DFT results

magnetite (Fe3O4) (Fd-3m, #227) by vdW-DF2 → unit cell volume 623.3 Å³, number of formula units Z 8
BCl5Y4 (C2/m, #12) by r²SCAN+rVV10 → unit cell volume 481.6 Å³, number of formula units Z 2, volume per atom 24.08 Å³
Ac3LuO6 (Cm, #8) by DFT-HSE06 → unit cell volume (20 atoms) 347.7 Å³
TiW3 (Cmmm, #65) by DFT-PBEsol → unit cell volume (8 atoms) 125.5 Å³
InAlCO (P3m1) by DFT-PBEsol → unit cell volume 54.69 Å³, number of formula units Z 1
SrMo2O5 (Cccm) by DFT-r2SCAN → unit cell volume 373.4 Å³, number of formula units Z 4
langasite-type Ga3NbO14Si2Sr3 by DFT-r2SCAN → unit cell volume 303.1 Å³, number of formula units Z 1
Nb2Sn3S2Se8 (P3m1) by rev-vdW-DF2 → unit cell volume (Z = 1) 358.2 Å³
ordered Mo2In0.5Al0.5C (P-6m2, #187) by DFT-r2SCAN → unit cell volume 111.0 Å³, number of atoms in the cell 8
rock-salt YP (Fm-3m) by DFT-r2SCAN → unit cell volume (Z = 4) 183.5 Å³
KAgCdSeS (P-1) by DFT-r2SCAN → unit cell volume (10 atoms) 277.6 Å³
Bi2S2Sb2Se3Te (Cm, #8) by DFT (LDA) → unit cell volume 533.4 Å³, number of formula units Z 2, volume per atom 26.67 Å³
B6ScTi2 (P6/mmm, #191) by DFT-r2SCAN → unit cell volume 80.91 Å³, number of atoms in the cell 9
Al2B5N6P (R3m, #160) by DFT-PBEsol → unit cell volume (hexagonal axes, 42 atoms) 334.0 Å³
Os3W (P-6m2, #187) by DFT-r2SCAN → unit cell volume (Z = 1) 57.96 Å³
InW3 (Fm-3m, #225) by PET-OMat-S (machine-learned potential) → unit cell volume (16 atoms) 274.6 Å³, volume per atom 17.16 Å³
Co3Ni2Ru (Amm2, #38) by DFT-PBEsol → unit cell volume 130.9 Å³, number of atoms in the cell 12
NiPd (R-3m, #166) by WC → unit cell volume (hexagonal axes) 76.78 Å³, number of formula units Z 3
BBeH2O5Y (P21/c, #14) by r²SCAN+rVV10 → unit cell volume (Z = 4) 329.6 Å³, volume per atom 8.240 Å³
CCuRh2Y (P4/mmm, #123) by MS1 → unit cell volume 71.01 Å³, number of formula units Z 1
NiO4Sc2 (R-3m, #166) by r²SCAN+U → unit cell volume (hexagonal axes, 21 atoms) 222.0 Å³
BaSn2Te4Tl2 (C2/m, #12) by DFT-PBEsol → unit cell volume 620.9 Å³, number of atoms in the cell 18, volume per atom 34.49 Å³
Ac4AsBr2H4P (C2/m, #12) by DFT-r2SCAN → unit cell volume (24 atoms) 548.5 Å³, volume per atom 22.86 Å³
SiGeS2Se2 (P21) by HSE06+D3(BJ) → unit cell volume 291.4 Å³, number of formula units Z 2, volume per atom 24.28 Å³